Computed values

* ordered Na0.25Li0.75Cl (space group #221): DFT-PBEsol V/N 18 A^3/atom
* LaPaN2Se (space group #99): DFT-r2SCAN V/N 22 A^3/atom